First-principles data

compound & space group & theory & result \\
\hline
monoclinic Ba2N3Ta & C2/c & DFT (r2SCAN) & principal EFG component Vzz at the Ta site 8.62 ×10²¹ V/m²; (Vxx − Vyy)/Vzz at the Ta site 0.92; magnitude of e²qQ/h at the Ta site 661 MHz; maximum tantalum nuclear quadrupole resonance (NQR) frequency 129 MHz \\
Cu4Au & C2/m & DFT (r2SCAN) & formation energy per atom 0.00 eV per atom \\